DFT results

Task: estimate the DFT-HSE06 result for a complex of a Zr-on-Si substitution and Li at an interstitial site in alpha-quartz SiO2 (space group P3221, no. 154) (remark: the host may rearrange around Zr_Si–Li_i(-1)).
Answer: total magnetic moment in charge state -1 0 μ_B

Q: What does DFT-HSE06 give for a complex of an Al-on-Zr substitution and a La-on-Zr substitution in HfZrO4 (space group Pc, no. 7) (ordered alloy phase) (remark: the host may rearrange around Al_Zr–La_Zr(0))?
A: The total magnetic moment in charge state 0 is 0 μ_B.

Task: estimate the DFT-HSE06 result for a complex of a C-on-O substitution and a Si-on-In substitution in cubic In2O3 (remark: the host may rearrange around C_O–Si_In(+7); C_O–Si_In(+7) may not be converged).
Answer: total magnetic moment in charge state +7 0 μ_B

Q: What does DFT-HSE06 give for a complex of a Hf-on-Si substitution and an O-on-N substitution in β-Si3N4 (remark: the host may rearrange around Hf_Si–O_N(-1))?
A: The total magnetic moment in charge state -1 is 0 μ_B.

Task: estimate the DFT-HSE06 result for a Ga antisite on the Sb site in GaSb-I.
Answer: total magnetic moment in charge state -2 0 μ_B

Q: What does DFT-HSE06 give for a complex of a substitutional As atom and a substitutional O atom in cubic diamond (C) (remark: As_C–O_C(-1) is lower with its parts further apart)?
A: The total magnetic moment in charge state -1 is 0 μ_B.

Q: What does DFT-HSE06 give for Zr on Hf's site next to interstitial O in HfO2 (space group Pca21) (remark: the host may rearrange around Zr_Hf–O_i(+2))?
A: The total magnetic moment in charge state +2 is 0 μ_B.

Task: estimate the DFT-HSE06 result for a complex of a Si antisite on the Hf site and H at an interstitial site in zircon-type HfSiO4.
Answer: total magnetic moment in charge state +2 1 μ_B, total magnetic moment in charge state +1 0 μ_B and total magnetic moment in charge state -1 0 μ_B

Task: estimate the DFT-HSE06 result for a Te-vacancy complex in c-Si.
Answer: total magnetic moment in charge state +1 1 μ_B, total magnetic moment in charge state -1 1 μ_B and total magnetic moment in charge state -2 0 μ_B

Task: estimate the DFT-HSE06 result for a complex of a La-on-Al substitution and an Y-on-Al substitution in α-Al2O3 (space group R-3c, no. 167) (remark: some electrons of La_Al–Y_Al(-2) may be the host's own).
Answer: total magnetic moment in charge state -2 0 μ_B

Q: What does DFT-HSE06 give for a complex of a P-on-Ge substitution and a P-on-Si substitution in zinc-blende SiGe (ordered alloy phase) (remark: P_Ge–P_Si can rearrange into a lower defect)?
A: The total magnetic moment in charge state +1 is 1 μ_B and the total magnetic moment in charge state 0 is 0 μ_B.

Task: estimate the DFT-HSE06 result for a complex of a Mg-on-Zn substitution and F at an interstitial site in monoclinic InGaZnO4 (space group P2/m, no. 10) (ordered alloy phase) (remark: Mg_Zn–F_i(+1) can rearrange into a lower defect; Mg_Zn–F_i can rearrange into a lower defect; the host may rearrange around Mg_Zn–F_i(+1); another spin is within 0.1 eV).
Answer: total magnetic moment in charge state +1 2 μ_B